Calculations on monoclinic In4Sn in C2/m, monoclinic with AM05 yield a unit cell volume (10 atoms) of 259.5 Å³.